First-principles data

hybrid DFT (HSE06) gives Zr2Ga (I4/mcm) a cell volume V of 243.9 Å³, a number of formula units Z of 4 and a volume per atom of 20.32 Å³. r2SCAN+rVV10 gives Cs2CeYSe4 (P-3m1) a cell volume V of 266.8 Å³ and a number of formula units Z of 1. Tersoff (force field) gives GeSi3 (P21/m, monoclinic) a cell volume V of 165.1 Å³ and a number of formula units Z of 2. DFT (PBEsol) gives RuCoIr (P3m1, trigonal) (remark: not the ground state) a cell volume V of 38.23 Å³ and a number of formula units Z of 1. DFT (r2SCAN) gives HfTi3CN3 (Pm-3m, cubic) a cell volume V of 81.92 Å³ and a number of formula units Z of 1. Stillinger-Weber (force field) predicts that Cd4HgS4Se (R3m, rhombohedral) has a cell volume V (hexagonal axes) of 763.3 Å³, a number of formula units Z of 3 and a volume per atom of 25.44 Å³. DFT (r2SCAN) predicts that SrTe2 (I4/mcm, tetragonal) has a cell volume V of 422.7 Å³ and a number of formula units Z of 4. DFT (r2SCAN) predicts that ZnIn2O4 (Cmcm, orthorhombic) has a cell volume V (Z = 4) of 327.2 Å³. MACE-MPA-0 (machine-learned potential) predicts that Ba2YCo4O8 (Cmmm, orthorhombic) has a cell volume V of 429.1 Å³ and a number of formula units Z of 2. PET-MAD-S 1.6 (machine-learned potential) gives In2B3As2Sb3 (Imm2, orthorhombic) a cell volume V (Z = 2) of 434.7 Å³. HSE06+D3(BJ) predicts that Al2Ga2TeSe2S (Pm, monoclinic) has a cell volume V of 195.8 Å³, a number of formula units Z of 1 and a volume per atom of 24.48 Å³. hybrid DFT (HSE06) gives HfMoZr4N6 (Pm, monoclinic) a cell volume V (Z = 1) of 138.0 Å³. PBE+U predicts that pyrochlore Tl2Mn2O7 has a cell volume V of 1023 Å³, a number of formula units Z of 8 and a volume per atom of 11.63 Å³. DFT (r2SCAN) gives VIr5 (Cmmm, orthorhombic) a cell volume V (12 atoms) of 167.4 Å³. DFT (r2SCAN) gives PaV2Si2C (I4/mmm, tetragonal) a cell volume V of 182.2 Å³ and a number of formula units Z of 2. optB86b-vdW gives Cs2HgSn3S8 (P212121) a cell volume V of 1682 Å³, a number of atoms in the cell of 56 and a volume per atom of 30.03 Å³. DFT (r2SCAN) predicts that SrPtGe2 (Cmcm) has a cell volume V (Z = 4) of 345.4 Å³. rev-vdW-DF2 gives HfZrBr4Cl2 (C2, monoclinic) a cell volume V of 460.7 Å³ and a number of atoms in the cell of 16. DFT (PBEsol) gives VMoC (P31m, trigonal) a cell volume V of 102.7 Å³ and a number of formula units Z of 3. DFT (PBEsol) predicts that Pb2Si3CGe4 (R3m) has a cell volume V (hexagonal axes, 30 atoms) of 670.6 Å³. mBEEF predicts that MgLaAu2Zn2 (C2/m, monoclinic) has a cell volume V of 244.9 Å³ and a number of formula units Z of 2. DFT (r2SCAN) predicts that Hf4Co3Ir (R-3m, rhombohedral) has a cell volume V (hexagonal axes, 24 atoms) of 393.1 Å³. r2SCAN+rVV10 gives LuYAg2S4 (Imm2, orthorhombic) a cell volume V of 338.4 Å³, a number of formula units Z of 2 and a volume per atom of 21.15 Å³. DFT (PBEsol) predicts that TlAlSe2 (I4/mcm, tetragonal) has a cell volume V (Z = 4) of 402.9 Å³.